First-principles data

| compound | space group | functional | result |
|---|---|---|---|
| orthorhombic BaCuMnTe$_{3}$ | Cmcm | r²SCAN+rVV10 | single-crystal elastic constant C44 14.6 GPa; single-crystal elastic constant C55 10.4 GPa; single-crystal elastic constant C66 24.8 GPa |
| trigonal cesium gadolinium sulfate | P$\bar{3}$ | r2SCAN meta-GGA | single-crystal elastic constant C11 31.1 GPa; single-crystal elastic constant C12 -2.4 GPa; single-crystal elastic constant C13 9.9 GPa; single-crystal elastic constant C33 26.2 GPa; single-crystal elastic constant C44 14.2 GPa; single-crystal elastic constant C14 0.8 GPa |
| monoclinic SrBON | P2$_{1}$/c | r2SCAN meta-GGA | single-crystal elastic constant C44 33.0 GPa; single-crystal elastic constant C55 44.0 GPa; single-crystal elastic constant C66 43.9 GPa; single-crystal elastic constant C15 27.8 GPa; single-crystal elastic constant C25 14.5 GPa; single-crystal elastic constant C35 19.4 GPa |
| orthorhombic Y$_{2}$AuGa | Amm2 | r2SCAN meta-GGA | single-crystal elastic constant C44 22.3 GPa; single-crystal elastic constant C55 57.6 GPa; single-crystal elastic constant C66 66.3 GPa |
| CrMnB2 | Amm2 | r2SCAN meta-GGA | single-crystal elastic constant C11 531 GPa; single-crystal elastic constant C12 138 GPa; single-crystal elastic constant C13 109 GPa; single-crystal elastic constant C22 474 GPa; single-crystal elastic constant C23 134 GPa; single-crystal elastic constant C33 560 GPa |
| orthorhombic HfSbTe | Immm | r²SCAN+rVV10 | single-crystal elastic constant C44 51.4 GPa; single-crystal elastic constant C55 86.7 GPa; single-crystal elastic constant C66 43.1 GPa |
| orthorhombic LaRu$_{2}$RhB$_{2}$ | Cmmm | r2SCAN meta-GGA | single-crystal elastic constant C44 71.5 GPa; single-crystal elastic constant C55 108 GPa; single-crystal elastic constant C66 122 GPa |
| GeNb2O6 | Cc | r2SCAN meta-GGA | single-crystal elastic constant C11 195 GPa; single-crystal elastic constant C12 79.0 GPa; single-crystal elastic constant C13 57.3 GPa; single-crystal elastic constant C22 199 GPa; single-crystal elastic constant C23 82.9 GPa; single-crystal elastic constant C33 188 GPa |
| cubic TiPtZn$_{2}$ | F$\bar{4}$3m | r2SCAN meta-GGA | single-crystal elastic constant C11 168 GPa; single-crystal elastic constant C12 159 GPa; single-crystal elastic constant C44 90.0 GPa |
| trigonal SrVSeO$_{6}$ | P$\bar{3}$1c | r2SCAN meta-GGA | single-crystal elastic constant C11 258 GPa; single-crystal elastic constant C12 128 GPa; single-crystal elastic constant C13 53.7 GPa; single-crystal elastic constant C33 127 GPa; single-crystal elastic constant C44 41.7 GPa; single-crystal elastic constant C15 22.5 GPa |
| monoclinic SnSbSe$_{3}$ | P2$_{1}$/m | r²SCAN+rVV10 | single-crystal elastic constant C44 9.7 GPa; single-crystal elastic constant C55 9.5 GPa; single-crystal elastic constant C66 10.2 GPa; single-crystal elastic constant C15 -1.3 GPa; single-crystal elastic constant C25 1.9 GPa; single-crystal elastic constant C35 -0.2 GPa |
| triclinic Bi$_{4}$Cu$_{3}$V$_{2}$O$_{14}$ | P$\bar{1}$ | r2SCAN meta-GGA | single-crystal elastic constant C11 175 GPa; single-crystal elastic constant C12 39.2 GPa; single-crystal elastic constant C13 31.0 GPa; single-crystal elastic constant C22 84.0 GPa; single-crystal elastic constant C23 48.5 GPa; single-crystal elastic constant C33 128 GPa |
| orthorhombic LaMgON | Pca2$_{1}$ | r2SCAN meta-GGA | single-crystal elastic constant C44 53.6 GPa; single-crystal elastic constant C55 50.4 GPa; single-crystal elastic constant C66 53.9 GPa |
| orthorhombic Ca$_{2}$Sn$_{2}$S$_{5}$ | Cmc2$_{1}$ | r²SCAN+rVV10 | single-crystal elastic constant C44 3.8 GPa; single-crystal elastic constant C55 31.8 GPa; single-crystal elastic constant C66 10.8 GPa |
| orthorhombic YFe$_{6}$Ge$_{6}$ | Cmcm | r2SCAN meta-GGA | single-crystal elastic constant C11 323 GPa; single-crystal elastic constant C12 60.0 GPa; single-crystal elastic constant C13 54.9 GPa; single-crystal elastic constant C22 237 GPa; single-crystal elastic constant C23 69.1 GPa; single-crystal elastic constant C33 238 GPa |
| MgCr2O6 | Amm2 | r²SCAN+U | single-crystal elastic constant C44 11.4 GPa; single-crystal elastic constant C55 4.8 GPa; single-crystal elastic constant C66 24.1 GPa |